First-principles data

Mg0.886Zn0.114Te [P63mc], random alloy by r2SCAN+rVV10 => volume 32.8 Å³ per atom
cesium lead cobalt fluoride Cs$_{3}$PbCo$_{2}$F$_{9}$ [P-3m1, trigonal] by r2SCAN+U => electrons per atom (filled shells, Cs 5p) 5.9, band centre from the valence band top (filled shells, Cs 5p) -6.28 eV, electrons per atom (filled shells, Pb 6s) 1.9, band centre from the valence band top (filled shells, Pb 6s) -5.31 eV, electrons per atom (filled shells, Pb 6p) 0.7, band centre from the valence band top (filled shells, Pb 6p) -4.56 eV
Cu$_{2}$InBSe$_{4}$ [I-4, tetragonal] by HSE06 with spin–orbit coupling => undoped Seebeck coefficient (900 K) -640 μV/K
KN$_{3}$(001) [I4/mcm] deposited on Si(100) [Fd-3m] by r2SCAN+rVV10 with HSE06 band edges => valence offset (film less substrate) -1.85 eV, conduction offset (film less substrate) 2.55 eV
Tl2SrO2 [R-3m] by r2SCAN+rVV10 => layer thickness between outermost nuclei 5.92 Å, layer strain when freed -0.4 %, layer spacing in the crystal 9.15 Å, shortest contact between layers 3.87 Å
C$_{8}$H$_{32}$N$_{4}$O$_{16}$P$_{4}$ [I-4, tetragonal], at 4 GPa by HSE06+D3(BJ) => calculated band gap 7.75 eV
Mg2Zn3 [Cmce] by r2SCAN => electrons per atom (filled shells, Zn 3d) 10, band centre from the Fermi level (filled shells, Zn 3d) -7.89 eV
zinc molybdenum nitride ZnMoN$_{2}$ [P6$_{3}$mc, hexagonal], +1% (10-10) biaxial strain by PET-MAD-S 1.6 (machine-learned potential) => lowest optical phonon at the zone centre (negative if imaginary) 60.18 cm⁻¹
Ta$_{4}$SnGeC$_{2}$ [P-6m2, hexagonal] by r2SCAN => unscreened plasma energy of free electrons 4.77 eV, least unscreened plasma energy over polarisations 3.73 eV, lowest plasmon 20.98 eV, plasmonic quality −ε1/ε2 at 633 nm 0.05, sunlight absorbed by an opaque piece 41 %, daylight through a 10 nm film 25 %
La-Y-In compound LaY$_{2}$In$_{2}$ [Cmcm, orthorhombic] by r2SCAN => interband ε2 (3 eV) 11, interband ε2 (5 eV) 5.1
ringwoodite (Mg$_{2}$SiO$_{4}$), +1% (110) biaxial strain by r2SCAN => energy relative to the unstrained cell 2.379 meV/atom, mean in-plane stress, positive in tension 4.021 GPa
C$_{12}$H$_{16}$Br$_{4}$CuN$_{2}$ [P-1, triclinic] by r2SCAN+rVV10 => mean Bader basin volume (N) 14.0 Å³, mean Bader basin volume (H) 5.9 Å³, mean Bader basin volume (Cu) 13.9 Å³, mean Bader basin volume (C) 10.4 Å³, mean Bader basin volume (Br) 39.5 Å³